Simulation summary

RbCaCl<sub>3</sub> (R-3c) was studied in DD-r²SCANH with spin-orbit coupling, where its DD-r2SCANH minimum direct gap minus fundamental gap equals 0.00 eV.
Within DD-r²SCANH with spin-orbit coupling, cubic BaZrO<sub>3</sub> is found to have a DD-r2SCANH minimum direct gap minus fundamental gap of 0.22 eV.
BeGeO<sub>3</sub> (C2/m) was studied in DD-r²SCANH with spin-orbit coupling, where its DD-r2SCANH minimum direct gap minus fundamental gap equals 0.00 eV.
Within DD-r²SCANH, Mg<sub>2</sub>P<sub>2</sub>O<sub>7</sub>·2H<sub>2</sub>O (C2) is found to have a DD-r2SCANH minimum direct gap minus fundamental gap of 0.33 eV.
RbAgF2 (Cmcm) was studied in DD-r²SCANH with spin-orbit coupling, where its DD-r2SCANH minimum direct gap minus fundamental gap equals 0.28 eV.
Within DD-r²SCANH with spin-orbit coupling, CsAlS<sub>2</sub> (C2/c) is found to have a DD-r2SCANH minimum direct gap minus fundamental gap of 0.01 eV.
Within DD-r²SCANH with spin-orbit coupling, Li<sub>2</sub>Sr<sub>2</sub>SbP (P-6m2) is found to have a DD-r2SCANH minimum direct gap minus fundamental gap of 0.27 eV.
LiSbP2O7 (P21) was studied in DD-r²SCANH with spin-orbit coupling, where its DD-r2SCANH minimum direct gap minus fundamental gap equals 0.21 eV.
NaInBr2 (R-3m) was studied in DD-r²SCANH with spin-orbit coupling, where its DD-r2SCANH minimum direct gap minus fundamental gap equals 0.51 eV.
Within DD-r²SCANH with spin-orbit coupling, BaBiO2I (Cmcm) is found to have a DD-r2SCANH minimum direct gap minus fundamental gap of 0.20 eV.
Tl2ICl (R-3m) was studied in DD-r²SCANH with spin-orbit coupling, where its DD-r2SCANH minimum direct gap minus fundamental gap equals 0.00 eV.
Within DD-r²SCANH with spin-orbit coupling, Cu<sub>3</sub>Ga<sub>3</sub>SiSe<sub>8</sub> (P-4) is found to have a DD-r2SCANH minimum direct gap minus fundamental gap of 0.00 eV.
BaYCuSe<sub>3</sub> (Cmcm) was studied in DD-r²SCANH with spin-orbit coupling, where its DD-r2SCANH minimum direct gap minus fundamental gap equals 0.31 eV.
Within DD-r²SCANH, V<sub>2</sub>Si<sub>2</sub>O<sub>9</sub> (P-3m1) is found to have a DD-r2SCANH minimum direct gap minus fundamental gap of 0.04 eV.
Within DD-r²SCANH with spin-orbit coupling, MgIn<sub>2</sub>S<sub>4</sub> (P-3m1) is found to have a DD-r2SCANH minimum direct gap minus fundamental gap of 0.00 eV.
BaLu<sub>2</sub>ZnO<sub>5</sub> (Immm) was studied in DD-r²SCANH with spin-orbit coupling, where its DD-r2SCANH minimum direct gap minus fundamental gap equals 0.58 eV.